Computed values

Zr3Ta3FeGa2 intermetallic (space group P-62m, hexagonal) was studied in r2SCAN, where its bandwidth of hyperbolic dispersion equals 0.00 eV and its mean ε2 over 800–2500 nm (interband only, no Drude term) equals 33.
Y3Mg3PdCuAu (space group P-6, hexagonal) was studied in r2SCAN, where its electric field gradient Vzz at Y equals 3.59 ×10²¹ V/m², its η of the EFG at Y equals 0.09, its electric field gradient Vzz at Mg equals -0.26 ×10²¹ V/m², its η of the EFG at Mg equals 0.67, its magnitude of e²qQ/h at the Mg site equals 1.26 MHz and its highest-frequency Mg NQR line equals 0.353 MHz.
Ag9Au intermetallic (space group Pmmm, orthorhombic) was studied in PBEsol, where its B0 equals 124 GPa.
W2Ni intermetallic (space group I4/mcm, tetragonal) was studied in LDA (remark: doubtful: it includes the strain energy of another functional's geometry), where its formation energy per atom equals 0.07 eV/atom.
Within HSE06, the magnesium silver tin selenide MgAg2SnSe4 (space group I-42m, tetragonal) ((110) biaxial strain, ε = +1.5%) is found to have a mean atomic volume of 28.0 Å³ per atom.
Th5CSb3 (space group P63/mcm, hexagonal) was studied in r2SCAN, where its rigidity modulus equals 50 GPa and its Young's modulus E equals 128 GPa.
Within r²SCAN+rVV10, Cs2LiPS4 (space group P-1, triclinic) is found to have an E(VB) − E(VB−1) of 0.01 eV.
Within r2SCAN, NiRu2Pt intermetallic (space group Pmma, orthorhombic) is found to have a D(EF) with spin-orbit interaction of 0.95 per eV per atom and a spin-orbit-corrected cohesive energy E_coh of 5.46 eV/atom.
CaScAu2 intermetallic (space group P4/mmm, tetragonal) was studied in r2SCAN, where its ε2 at 3 eV excluding the intraband (Drude) term equals 7.7 and its ε2 at 5 eV excluding the intraband (Drude) term equals 4.8.
Within r²SCAN with HSE06 band edges, interstitial Cu in Pb2ZrTiO6 (space group R3m) (remark: further charges may be stable) is found to have a transition level ε(3+/2+) measured from the VBM of 0.87 eV, a transition level ε(3+/2+) measured down from the CBM of 3.02 eV, a transition level ε(2+/+) measured from the VBM of 1.89 eV, a transition level ε(2+/+) measured down from the CBM of 1.99 eV, a transition level ε(+/-) measured from the VBM of 3.57 eV and a transition level ε(+/-) measured down from the CBM of 0.31 eV.
Within r2SCAN, Te on Ta's site in amorphous Ta2O5 (mean over sites, Fermi level at the valence band's top, against trigonal Te and bcc Ta) (remark: the same calculation in HSE06 failed its lab check; a learned potential made the glass) is found to have a formation energy of the defect with charge +1 of 6.05 eV, a formation energy of the defect with charge 0 of 8.32 eV and a formation energy of the defect with charge -1 of 9.50 eV.
Within LDA, BeAgAuGeO4 (space group I-4) (remark: doubtful: it includes the strain energy of another functional's geometry) is found to have an energy relative to the composition-weighted average of BeAg2GeO4 and BeAu2GeO4 in their I-4 forms of -3.3 meV per atom.
the nickel manganese titanium nitride NiMnTi2N4 (space group P4/mmm, tetragonal) was studied in r2SCAN, where its formation energy per atom equals -1.07 eV/atom.
Within PET-OMat-S (machine-learned potential), the sodium yttrium scandium sulfide Na2YScS4 (space group P-3m1, trigonal) (remark: without LO-TO splitting) is found to have a top zone-centre optical mode of 341 1/cm.
Within BLYP, the zirconium titanium nitride ZrTi2N3 (space group I4/mmm, tetragonal) (-2.25% strain applied along the [110] axis) is found to have a mean atomic volume of 10.9 Å³ per atom.
Within HSE06, the sulfur–lithium complex (S_O–Li_i) in monoclinic HfO2 (remark: a level of S_O–Li_i may be missing) is found to have a metastable transition level ε(4+/3+) measured from the VBM of 0.69 eV, a metastable transition level ε(4+/3+) measured down from the CBM of 4.99 eV, a metastable transition level ε(3+/2+) measured from the VBM of 2.38 eV, a metastable transition level ε(3+/2+) measured down from the CBM of 3.31 eV, a metastable transition level ε(2+/+) measured from the VBM of 1.34 eV and a metastable transition level ε(2+/+) measured down from the CBM of 4.34 eV.
N-type conduction in Ba4B2ON4 (space group Cmce, orthorhombic) was studied in HSE06 with spin–orbit coupling, where its max. power factor/τ (T = 300 K) equals 16 ×10¹⁰ W/(m K² s), its max. power factor/τ (T = 600 K) equals 26 ×10¹⁰ W/(m K² s) and its max. power factor/τ (T = 900 K) equals 35 ×10¹⁰ W/(m K² s).
the zinc indium gallium selenide ZnInGaSe4 (space group I-4, tetragonal) was studied in r²SCAN and r²SCAN+rVV10, where its electronic dielectric constant equals 6.92, its ionic contribution to the dielectric constant equals 3.17, its index of refraction (n) equals 2.63, its birefringence magnitude equals 0.016, its normal-incidence reflectivity from ε∞ equals 0.202 and its high-frequency polarizability α∞ equals 27.9 Å³ per formula unit.
the strontium yttrium sulfide SrY2S3 (space group Immm, orthorhombic) was studied in r2SCAN, where its NN Y–S separation equals 2.78 Å and its NN Sr–S separation equals 2.85 Å.
melt-quenched amorphous (In2O3)0.59(Ga2O3)0.22(Al2O3)0.19 was studied in r²SCAN+rVV10 (remark: a learned potential made the glass), where its mass density equals 5.876 g/cc, its elastic modulus equals 111.406 GPa, its ⟨CN_cation⟩ equals 5.121, its bond length (mean) equals 2.042 Å and its per-atom formation energy equals -2.085 eV/atom.
Ba2GdCl7 (space group P21/c) was studied in r²SCAN+rVV10, where its centre of gravity of the occupied Cl 3p states with respect to the top of the valence band equals -1.36 eV.
Within HSE06, a silicon dopant on a gallium site (SiGa) in silver zinc gallium telluride AgZnGaTe3 (space group Cm, monoclinic) is found to have a transition level ε(+/0) measured from the VBM of 0.96 eV and a transition level ε(+/0) measured down from the CBM of 0.01 eV.
Sn3AsTe2 (space group I4/mmm, tetragonal) was studied in r²SCAN+rVV10, where its DOS at EF equals 0.49 per eV per atom.
Within HSE06, the (101) surface of matlockite-type BaClF (space group P4/nmm) (ending in Cl over F, from the bulk band edges) is found to have a surface electron affinity of 1.33 eV.